Computed values

Q: What does r²SCAN+rVV10 give for monoclinic C18H12CoN2S2 in P2_1/c?
A: The energy separation to the next valence band of the same spin is 0.00 eV.

Q: What does HSE06 + SOC give for p-type transport in tetragonal Ge1 N4 Sn1 Zn2 in I-4?
A: The highest power factor normalised by the relaxation time at 300 K is 25 ×10¹⁰ W/(m K² s), the highest power factor normalised by the relaxation time at 600 K is 65 ×10¹⁰ W/(m K² s) and the highest power factor normalised by the relaxation time at 900 K is 100 ×10¹⁰ W/(m K² s).

Q: What does r²SCAN give for rhombohedral F6 Ir1 Li1 in R-3?
A: The calculated Eg^dir is 0.43 eV and the calculated band gap with SOC is 0.45 eV.

Task: estimate the r²SCAN result for orthorhombic Mg1 Pt2 Zn1 in Cmmm.
Answer: N(EF) 0.21 per eV per atom

Q: What does HSE06 + SOC give for p-type transport in rock-salt sodium fluoride (remark: The holes are so heavy that they may hop rather than move in bands, which the calculation assumes)?
A: The thermoelectric power (TEP) at 900 K with doping of 1e+18 per cubic centimetre is 966 μV/K, the thermoelectric power (TEP) at 900 K with doping of 1e+19 per cubic centimetre is 768 μV/K, the thermoelectric power (TEP) at 900 K with doping of 1e+20 per cubic centimetre is 570 μV/K and the thermoelectric power (TEP) at 900 K with doping of 1e+21 per cubic centimetre is 374 μV/K.

Q: What does r²SCAN+rVV10 give for triclinic Ag2 F6 Pb1 in P-1?
A: The electron effective mass m* (in-plane) is 1.6 m_e, the electron DOS effective mass is 9.9 m_e, the NC (300 K) is 7.8e+20 per cm³, the energy distance to the next-lowest conduction band with the same spin orientation is 0.01 eV, the hole effective mass mp* is 1.7 m_e and the in-plane hole effective mass is 1.1 m_e.

Q: What does r²SCAN+rVV10 with HSE06 band edges give for interstitial S in LiTlS in P4/nmm (in the growth that favours it most) (remark: further charges may be stable)?
A: The defect formation energy ΔHD,q (q = 0, EF = EV) is 0.78 eV, the defect formation energy ΔHD,q (q = -1, EF = EV) is 2.46 eV and the defect formation energy ΔHD,q (q = -2, EF = EV) is 3.69 eV.

Q: What does r²SCAN+rVV10 give for tetragonal Be1 Mg1 Se2 in I-42d (temperature: 300)?
A: The r2SCAN-BTE phonon thermal conductivity at 300 K, maximised over all directions is 19.39 W m⁻¹ K⁻¹, the directionally averaged lattice thermal conductivity κl at 300 K for a monoisotopic composition (Peierls–Boltzmann equation, r2SCAN) is 20.41 W m⁻¹ K⁻¹, the four-phonon scattering rate of heat-carrying phonons normalized to their total rate at 300 K (Boltzmann equation, r2SCAN functional) is 7.5 %, the MFP below which phonons contribute 50% of κ_lat at 300 K (r²SCAN, BTE) is 109.0 nm, the r2SCAN-BTE κl ∥ a at 300 K is 19.39 W m⁻¹ K⁻¹ and the component of the lattice thermal conductivity tensor along b at 300 K (DFT-r2SCAN, BTE) is 19.39 W m⁻¹ K⁻¹.

Q: What does r²SCAN+rVV10 give for the monoclinic Ga15 Ge4 Pt1 Sb8 Te4(001) surface in Cm?
A: The E_surf is 0.74 J/m2.

Task: estimate the r²SCAN result for Li4SnP6O18 in P1.
Answer: distance between the nearest phosphorus and oxygen atoms 1.47 Å, distance between the nearest lithium and oxygen atoms 1.97 Å and distance between the nearest tin and oxygen atoms 2.25 Å

Q: What does r²SCAN give for tetragonal Al9 Hf2 Sc1 in P4/mmm?
A: The real part of the dielectric function at 633 nm is 2.4 and the Im(ε) at 633 nm is 15.

Q: What does r²SCAN+U give for trigonal Ac1 Co1 O6 Tc1 in P312?
A: The energy above the convex hull is 55 meV/atom, the calculated density is 6.73 g/cm3 and the DFT+SOC formation energy is -2.152 eV per atom.

Task: estimate the r²SCAN result for rhombohedral B2 O6 Sr1 Ti1 in R-3 (at 300 K).
Answer: phononic part of the thermal conductivity for heat flow along the crystallographic a axis 6.5 W m⁻¹ K⁻¹, κL along b 6.5 W m⁻¹ K⁻¹ and κph ∥ c 3.4 W m⁻¹ K⁻¹

Q: What does SevenNet-0 (machine-learned potential) give for rhombohedral Cr1 N4 Ti3 in R-3m?
A: The lowest zone-centre optic mode frequency (negative when imaginary) is 71.15 cm⁻¹.

Task: estimate the r²SCAN+rVV10 result for cubic GeTe (100) with a tetragonal Hf2Si (001) overlayer (remark: this method failed a lab check: work of separation).
Answer: ideal work of separation (W_sep) 2.79 J/m2

Task: estimate the r²SCAN result for cubic As7 Ga8 Sb1 in F-43m.
Answer: shear modulus 45 GPa and Young's modulus 111 GPa